PET-MAD-S 1.6 (machine-learned potential) predicts that Mg2Pb2SnS5 (space group R3m) has a cell volume (hexagonal axes, 30 atoms) of 678.8 Å³ and a volume per atom of 22.63 Å³. r²SCAN gives Ta2VN5 (space group Cmcm) a cell volume of 390.1 Å³, a number of formula units Z of 4 and a volume per atom of 12.19 Å³. r²SCAN gives Nb3Ag (space group P2/m) a cell volume (Z = 1) of 71.08 Å³. HSE06 gives CuHg2TlTe4 (space group Cm) a cell volume (16 atoms) of 534.6 Å³. r²SCAN gives ZrNb2N3 (space group I4/mmm) a cell volume (Z = 2) of 135.1 Å³ and a volume per atom of 11.26 Å³. r²SCAN gives Pd5Au2Tl (space group P4/mmm) a cell volume (8 atoms) of 131.0 Å³ and a volume per atom of 16.37 Å³. PBEsol gives YCoSi3 (space group I4mm) a cell volume of 152.5 Å³ and a number of atoms in the cell of 10. r²SCAN predicts that stannite-type Cu2ZnGeTe4 has a cell volume (16 atoms) of 435.1 Å³. r²SCAN predicts that ErPdIn (space group P-62m) has a cell volume of 190.5 Å³ and a number of formula units Z of 3. r²SCAN gives SrCa7Mg5 (space group Imm2) a cell volume (Z = 2) of 921.4 Å³ and a volume per atom of 35.44 Å³. r²SCAN gives Y4SnTe4 (space group C2/m) a cell volume of 597.1 Å³ and a number of atoms in the cell of 18. HSE06 predicts that WIr5Al4 (space group P4/mmm) has a cell volume of 135.3 Å³ and a number of formula units Z of 1. r2SCAN+rVV10 predicts that Co2NiCu3As3 (space group C2/m) has a cell volume (144 atoms) of 1820 Å³. SCAN predicts that luzonite-type InGa3P4 (space group P-43m) has a cell volume of 173.3 Å³ and a number of atoms in the cell of 8. RPBE gives CsCl-type LaZn a cell volume of 55.38 Å³ and a number of formula units Z of 1. PET-MAD-S 1.6 (machine-learned potential) predicts that LiInC12 (space group P6/mmm) has a cell volume (Z = 1) of 158.5 Å³. HSE06 predicts that Cu2ZrP2 (space group P-3m1) has a cell volume of 77.62 Å³ and a number of atoms in the cell of 5. MACE-MPA-0 (machine-learned potential) gives Nb2IrGe2 (space group P4/mbm) a cell volume (Z = 2) of 161.1 Å³. PET-MAD-S 1.6 (machine-learned potential) gives R8 Ge a cell volume (hexagonal axes, 24 atoms) of 502.5 Å³. PBEsol gives IrPtSi2 (space group P21/m) a cell volume of 115.7 Å³ and a number of atoms in the cell of 8. HSE06 gives Mg2ZnCd3S2Se4 (space group P1) a cell volume (Z = 1) of 309.7 Å³. AM05 gives rutile TiO2 a cell volume of 62.47 Å³, a number of formula units Z of 2 and a volume per atom of 10.41 Å³. r2SCAN+rVV10 predicts that AgGaTeSe (space group I212121) has a cell volume (Z = 4) of 435.4 Å³. LDA gives KAgC2N2 (space group R-3m) a cell volume (hexagonal axes) of 360.9 Å³ and a number of atoms in the cell of 18. r2SCAN+rVV10 predicts that NaSrP (space group F-43m) has a cell volume of 345.2 Å³, a number of formula units Z of 4 and a volume per atom of 28.77 Å³. PBE predicts that CsInCl2 (space group Cmcm) has a cell volume of 606.4 Å³, a number of atoms in the cell of 16 and a volume per atom of 37.90 Å³. PBEsol predicts that CsNiIrCl6 (space group P312) has a cell volume (9 atoms) of 251.9 Å³. SevenNet-l3i5+D3(BJ) (machine-learned potential) predicts that 3R-AgScO2 has a cell volume (hexagonal axes, Z = 3) of 166.2 Å³. HSE06 predicts that RbKNaTiOF5 (space group Imm2) has a cell volume of 303.5 Å³ and a number of atoms in the cell of 20. r²SCAN gives Cs2HgBr (space group Cmcm) a cell volume (Z = 4) of 817.9 Å³. r²SCAN gives AcTh3Ru4 (space group P21/m) a cell volume (16 atoms) of 369.0 Å³. r²SCAN gives Nb2MoGe2 (space group P4/mbm) a cell volume of 162.2 Å³ and a number of atoms in the cell of 10.